Simulation summary

r²SCAN+rVV10 gives non-crystalline In0.56Mg0.24Si0.2O1.48 (remark: a learned potential made the glass) a Cahill-Pohl minimum thermal conductivity at room temperature of 0.97 W/m·K, a high-temperature limit of the Cahill-Pohl minimum thermal conductivity of 1.1 W/m·K, a longitudinal sound velocity of 5.30 km/s and a transverse sound speed cT of 2.66 km/s.
r²SCAN+rVV10 predicts that non-crystalline Si0.71Mg0.29O1.71 (remark: a learned potential made the glass) has a Cahill-Pohl minimum thermal conductivity at room temperature of 1.1 W/m·K, a high-temperature limit of the Cahill-Pohl minimum thermal conductivity of 1.3 W/m·K, a longitudinal sound velocity of 6.13 km/s and a transverse sound speed cT of 3.53 km/s.
r²SCAN+rVV10 gives non-crystalline Si0.42Al0.34Sr0.24O1.59 (remark: a learned potential made the glass) a Cahill-Pohl minimum thermal conductivity at room temperature of 0.98 W/m·K, a high-temperature limit of the Cahill-Pohl minimum thermal conductivity of 1.1 W/m·K, a longitudinal sound velocity of 5.43 km/s and a transverse sound speed cT of 3.07 km/s.
r²SCAN+rVV10 predicts that non-crystalline Al0.77Ti0.23O1.61 (remark: a learned potential made the glass) has a Cahill-Pohl minimum thermal conductivity at room temperature of 1.4 W/m·K, a high-temperature limit of the Cahill-Pohl minimum thermal conductivity of 1.8 W/m·K, a longitudinal sound velocity of 7.69 km/s and a transverse sound speed cT of 4.16 km/s.
r²SCAN+rVV10 predicts that non-crystalline S0.5Ge0.36Te0.14 (remark: a learned potential made the glass; its conductivities tend to be high) has a Cahill-Pohl minimum thermal conductivity at room temperature of 0.33 W/m·K, a high-temperature limit of the Cahill-Pohl minimum thermal conductivity of 0.33 W/m·K, a longitudinal sound velocity of 2.64 km/s and a transverse sound speed cT of 1.47 km/s.
r²SCAN+rVV10 predicts that amorphous Ga23Ge10Se54S13 (remark: a learned potential made the glass; its conductivities tend to be high) has a Cahill-Pohl minimum thermal conductivity at room temperature of 0.35 W/m·K, a high-temperature limit of the Cahill-Pohl minimum thermal conductivity of 0.36 W/m·K, a longitudinal sound velocity of 2.78 km/s and a transverse sound speed cT of 1.57 km/s.
r²SCAN+rVV10 gives non-crystalline HfSiOx (Hf:Si = 93:7) (remark: a learned potential made the glass) a Cahill-Pohl minimum thermal conductivity at room temperature of 0.87 W/m·K, a high-temperature limit of the Cahill-Pohl minimum thermal conductivity of 0.95 W/m·K, a longitudinal sound velocity of 4.49 km/s and a transverse sound speed cT of 2.34 km/s.
r²SCAN+rVV10 gives amorphous C35H34Si31 at 2.326 g/cm³ (remark: a learned potential made the glass) a Cahill-Pohl minimum thermal conductivity at room temperature of 1.7 W/m·K, a high-temperature limit of the Cahill-Pohl minimum thermal conductivity of 2.5 W/m·K, a longitudinal sound velocity of 9.15 km/s and a transverse sound speed cT of 5.53 km/s.
r²SCAN+rVV10 predicts that non-crystalline Ta0.5Bi0.3Al0.12Nb0.08O2.08 (remark: a learned potential made the glass) has a Cahill-Pohl minimum thermal conductivity at room temperature of 0.67 W/m·K, a high-temperature limit of the Cahill-Pohl minimum thermal conductivity of 0.71 W/m·K, a longitudinal sound velocity of 3.66 km/s and a transverse sound speed cT of 1.95 km/s.
r²SCAN+rVV10 predicts that non-crystalline aluminum silicon oxynitride (Al0.6Si0.4O0.68N0.68) (remark: a learned potential made the glass) has a Cahill-Pohl minimum thermal conductivity at room temperature of 1.5 W/m·K, a high-temperature limit of the Cahill-Pohl minimum thermal conductivity of 2.1 W/m·K, a longitudinal sound velocity of 8.72 km/s and a transverse sound speed cT of 4.93 km/s.
r²SCAN+rVV10 gives non-crystalline Sn0.62Ge0.16In0.11Zn0.11O1.84 (remark: a learned potential made the glass) a Cahill-Pohl minimum thermal conductivity at room temperature of 0.95 W/m·K, a high-temperature limit of the Cahill-Pohl minimum thermal conductivity of 1.1 W/m·K, a longitudinal sound velocity of 5.09 km/s and a transverse sound speed cT of 2.66 km/s.
r²SCAN+rVV10 predicts that non-crystalline La0.59Ta0.31Zr0.05Te0.05O1.86 (remark: a learned potential made the glass) has a Cahill-Pohl minimum thermal conductivity at room temperature of 0.73 W/m·K, a high-temperature limit of the Cahill-Pohl minimum thermal conductivity of 0.79 W/m·K, a longitudinal sound velocity of 4.31 km/s and a transverse sound speed cT of 2.19 km/s.
r²SCAN+rVV10 predicts that non-crystalline aluminum magnesium strontium oxynitride (Al0.61Mg0.23Sr0.16O0.56N0.497) (remark: a learned potential made the glass) has a Cahill-Pohl minimum thermal conductivity at room temperature of 1.2 W/m·K, a high-temperature limit of the Cahill-Pohl minimum thermal conductivity of 1.6 W/m·K, a longitudinal sound velocity of 7.17 km/s and a transverse sound speed cT of 3.97 km/s.
r²SCAN+rVV10 predicts that non-crystalline Si0.58Al0.32B0.1O1.79 (remark: a learned potential made the glass) has a Cahill-Pohl minimum thermal conductivity at room temperature of 1.1 W/m·K, a high-temperature limit of the Cahill-Pohl minimum thermal conductivity of 1.3 W/m·K, a longitudinal sound velocity of 6.32 km/s and a transverse sound speed cT of 3.60 km/s.
r²SCAN+rVV10 predicts that non-crystalline Se0.68As0.25Sn0.07 (remark: a learned potential made the glass; its conductivities tend to be high) has a Cahill-Pohl minimum thermal conductivity at room temperature of 0.25 W/m·K, a high-temperature limit of the Cahill-Pohl minimum thermal conductivity of 0.26 W/m·K, a longitudinal sound velocity of 2.13 km/s and a transverse sound speed cT of 1.14 km/s.
r²SCAN+rVV10 predicts that non-crystalline Si0.5Sr0.27Al0.23O1.61 (remark: a learned potential made the glass) has a Cahill-Pohl minimum thermal conductivity at room temperature of 0.96 W/m·K, a high-temperature limit of the Cahill-Pohl minimum thermal conductivity of 1.1 W/m·K, a longitudinal sound velocity of 5.22 km/s and a transverse sound speed cT of 3.00 km/s.
r²SCAN+rVV10 predicts that non-crystalline In0.8Hf0.2O1.6 (remark: a learned potential made the glass) has a Cahill-Pohl minimum thermal conductivity at room temperature of 0.87 W/m·K, a high-temperature limit of the Cahill-Pohl minimum thermal conductivity of 0.96 W/m·K, a longitudinal sound velocity of 4.85 km/s and a transverse sound speed cT of 2.43 km/s.
r²SCAN+rVV10 predicts that non-crystalline Hf0.66Ba0.18Al0.16O1.74 (remark: a learned potential made the glass) has a Cahill-Pohl minimum thermal conductivity at room temperature of 0.82 W/m·K, a high-temperature limit of the Cahill-Pohl minimum thermal conductivity of 0.89 W/m·K, a longitudinal sound velocity of 4.46 km/s and a transverse sound speed cT of 2.37 km/s.
r²SCAN+rVV10 predicts that non-crystalline Te0.58Ge0.19Se0.12Ga0.11 (remark: a learned potential made the glass; its conductivities tend to be high) has a Cahill-Pohl minimum thermal conductivity at room temperature of 0.26 W/m·K, a high-temperature limit of the Cahill-Pohl minimum thermal conductivity of 0.26 W/m·K, a longitudinal sound velocity of 2.32 km/s and a transverse sound speed cT of 1.28 km/s.
r²SCAN+rVV10 predicts that non-crystalline SiNH (atomic ratio Si:N:H = 30:22:48, 2.353 g/cm3) (remark: a learned potential made the glass; the glass is under strong stress) has a Cahill-Pohl minimum thermal conductivity at room temperature of 1.6 W/m·K, a high-temperature limit of the Cahill-Pohl minimum thermal conductivity of 2.2 W/m·K, a longitudinal sound velocity of 7.96 km/s and a transverse sound speed cT of 4.23 km/s.
r²SCAN+rVV10 gives non-crystalline Zr0.36La0.26Si0.26Ti0.12O1.87 (remark: a learned potential made the glass) a Cahill-Pohl minimum thermal conductivity at room temperature of 0.95 W/m·K, a high-temperature limit of the Cahill-Pohl minimum thermal conductivity of 1.1 W/m·K, a longitudinal sound velocity of 5.38 km/s and a transverse sound speed cT of 2.79 km/s.
r²SCAN+rVV10 gives non-crystalline silicon aluminum oxynitride (Si0.62Al0.38O0.525N0.857) (remark: a learned potential made the glass) a Cahill-Pohl minimum thermal conductivity at room temperature of 1.5 W/m·K, a high-temperature limit of the Cahill-Pohl minimum thermal conductivity of 2.1 W/m·K, a longitudinal sound velocity of 8.98 km/s and a transverse sound speed cT of 5.06 km/s.
r²SCAN+rVV10 gives non-crystalline Si0.5Na0.35Li0.15O1.25 (remark: a learned potential made the glass) a Cahill-Pohl minimum thermal conductivity at room temperature of 0.97 W/m·K, a high-temperature limit of the Cahill-Pohl minimum thermal conductivity of 1.1 W/m·K, a longitudinal sound velocity of 5.14 km/s and a transverse sound speed cT of 2.97 km/s.
r²SCAN+rVV10 gives non-crystalline Ge0.34Se0.3Te0.26As0.1 (remark: a learned potential made the glass; its conductivities tend to be high) a Cahill-Pohl minimum thermal conductivity at room temperature of 0.29 W/m·K, a high-temperature limit of the Cahill-Pohl minimum thermal conductivity of 0.29 W/m·K, a longitudinal sound velocity of 2.44 km/s and a transverse sound speed cT of 1.33 km/s.